Computed values

Compound, Space group, Theory, Magnitude of the largest Rh magnetic moment within atomic spheres [μB]
KLiRhF6, P312, hybrid DFT (HSE06), 0.63